DFT results

Mg1 S1 [F-43m], missing Mg atom / r2SCAN with HSE06 band edges / zero-phonon line for electron capture in charge state -1 1.87 eV / lattice relaxation energy for electron capture by the -1 charge state 0.67 eV / average vibrational quantum for electron capture by a centre of charge -1 37 meV / lower limit of the Huang-Rhys parameter for electron capture at q = -1 17.9 / classical electron capture barrier for charge state -1 0.53 eV / luminescence band maximum for radiative capture of an electron by the defect with charge -1 1.19 eV